DFT results

crystal & space group & case & functional & result & lab value \\
\hline
Cu$_{4}$TeSe$_{5}$ & I4/m & - & DFT (r2SCAN) & formation energy -0.03 eV atom⁻¹ & - \\
ZnCr2Se4 & Fd-3m & - & DFT (PBE) & Cr spin magnetic moment m$_{s}$ 2.82 μ_B & ordered moment = 3 μB (for Cr, 4.2 K) \\
Ni2GeSe4 & Fd-3m & - & hybrid DFT (HSE06) & V/N 19.5 Å3/atom & - \\
X1-lanthanum oxyorthosilicate (10$\bar{1}$) surface & - & outermost layer O, subsurface 2 O and La & DFT (r2SCAN) & displacement of surface oxygen atoms away from the middle of the slab -0.09 Å & - \\